K2MgMo3O8 (R3m) was studied in DFT (r2SCAN), where its cell volume (hexagonal axes, 42 atoms) equals 575.8 Å³ and its volume per atom equals 13.71 Å³.
PbHg4Te3Se2 (C2/m) was studied in DFT (r2SCAN), where its volume of the unit cell equals 550.4 Å³ and its number of formula units Z equals 2.
GeSi7 (Pmm2) was studied in PET-OMat-S (machine-learned potential), where its unit cell volume (8 atoms) equals 166.1 Å³.
LuS2 (P2_1/c) was studied in r2SCANh, where its unit cell volume equals 229.5 Å³, its number of formula units Z equals 4 and its volume per atom equals 19.12 Å³.
W2MoS3Se3 (Cm) was studied in GFN1-xTB (tight binding), where its unit-cell volume equals 324.6 Å³, its number of formula units Z equals 2 and its volume per atom equals 18.03 Å³.
pyrite FeS2 (Pa-3) was studied in r2SCAN+rVV10, where its cell volume (Z = 4) equals 156.2 Å³.
Within SevenNet-0 (machine-learned potential), Ga4TiO8 (C2/m) is found to have a unit cell volume (26 atoms) of 302.3 Å³ and a volume per atom of 11.63 Å³.
CsMnCr2O8 (P-1) was studied in r2SCAN+U, where its volume of the conventional unit cell (Z = 1) equals 198.2 Å³ and its volume per atom equals 16.52 Å³.